compound & symmetry & functional & remark & result \\
\hline
cubic MgFe$_6$O$_8$ & No. 225 & DFT-r2SCAN & another spin order may be lower & total spin moment 22.01 μB/formula unit \\
cubic ScPb & No. 225 & r²SCAN+rVV10 & - & magnetic moment 0.00 μB/formula unit \\
BaRhAl4 & Pmma & DFT-r2SCAN & - & total magnetic moment 0.00 μB per formula unit \\
trigonal Ac$_2$BiI$_2$ & No. 164 & vdW-DF3-opt2 & - & total magnetic moment per formula unit 0.00 μB \\